{"formula": "La₆Mg₂₃As", "sg": "Fm3̄m, cubic", "xc": "r²SCAN", "superconducting pairing gap [meV]": 0.060, "λL [nm]": 110, "coherence length ξ [nm]": 580, "phonon-enhanced Sommerfeld coefficient [mJ/(K² mol of formula units)]": 81, "electronic density of states N(EF) for both spin directions [per eV per atom]": 0.80, "plasma energy ħω_p [eV]": 2.1}
{"formula": "ThRhGa", "sg": "P6̄2m, hexagonal", "xc": "PBEsol with spin–orbit coupling", "superconducting pairing gap [meV]": 0.026, "λL [nm]": 73, "coherence length ξ [nm]": 2100, "phonon-enhanced Sommerfeld coefficient [mJ/(K² mol of formula units)]": 5.6, "electronic density of states N(EF) for both spin directions [per eV per atom]": 0.57, "plasma energy ħω_p [eV]": 3.2}
{"formula": "Nb₅B₆", "sg": "Cmmm, orthorhombic", "xc": "r²SCAN", "superconducting pairing gap [meV]": 0.016, "λL [nm]": 45, "coherence length ξ [nm]": 6100, "phonon-enhanced Sommerfeld coefficient [mJ/(K² mol of formula units)]": 9.3, "electronic density of states N(EF) for both spin directions [per eV per atom]": 0.27, "plasma energy ħω_p [eV]": 5.0}
{"formula": "La₃Al", "sg": "Pm3̄m, cubic", "xc": "r²SCAN", "superconducting pairing gap [meV]": 3.5, "relative width of the superconducting gap distribution [%]": 17, "λL [nm]": 94, "coherence length ξ [nm]": 5.3, "phonon-enhanced Sommerfeld coefficient [mJ/(K² mol of formula units)]": 62, "electronic density of states N(EF) for both spin directions [per eV per atom]": 1.69}